Simulation summary

formula	space group	case	functional	remark	result
filled skutterudite CaFe4Sb12	-	ferromagnetic	PBEsol	-	formation energy per atom -0.2 eV atom⁻¹
Ca2 In2 Zn1	No. 38	-	r²SCAN	metallic, and in good metals electrons carry most of the heat	K/μ 1.71; longitudinal wave velocity 3.83 km/s; transverse elastic wave velocity vt 2.20 km/s; mean sound velocity vm 2.44 km/s; θ_Debye 246 K; minimal lattice thermal conductivity (k_min) 0.52 W m-1 K-1
Cu4 La1 Mg1 Sc2	No. 166	-	r²SCAN	-	free-carrier plasma energy without interband screening 3.25 eV; minimum Drude plasma frequency over polarization directions 3.18 eV; lowest volume plasmon energy Ep 12.19 eV; localized surface plasmon resonance quality factor −ε1/ε2 at 633 nm 0.56; solar absorptance at zero transmittance 38 %; luminous transmittance T_lum for a 10 nm thin film 38 %
Hf1 S4 Ti1	No. 10	-	HSE06 + SOC	-	undoped conductivity σ divided by scattering time τ at 600 K 0.00035 ×10¹⁸ per Ω m s; undoped conductivity σ divided by scattering time τ at 900 K 0.023 ×10¹⁸ per Ω m s
SrCo2O4	Pmmn	-	r2SCAN+U	-	elastic tensor component C44 52.4 GPa; elastic tensor component C55 111 GPa; elastic tensor component C66 27.1 GPa
Au1 Fe1 Pd6	No. 123	-	r2SCAN + SOC	-	spin magnetization 0.51 T
Bi1 F2 S2 Sb1	No. 31	-	HSE06+D3(BJ)	-	lowest q = 0 optical phonon frequency ν_opt (minus sign if imaginary) -117.1 cm^-1
Br1 F1 H1 Rb1	No. 8	-	r2SCAN+rVV10	-	mean atomic volume 23 Å3/atom
SrGa2O4	Pnma	-	r²SCAN	-	calculated density 6.28 g/cm3; energy relative to competing phases 101 meV/atom; energy of cohesion 5.05 eV atom⁻¹
Al1 La1 Mg1	No. 194	-	r²SCAN	-	dip position in the reflection spectrum 670 nm; minimum reflectance of the dip 57 %
Cu1 In1 Te2(100)	No. 31	4.4 Å slab	HISS+SOC	-	surface electron affinity (EA) 3.8 eV
Cs1 I4 K2 Na1	No. 10	-	PBEsol	-	computed Eg^dir 3.513 eV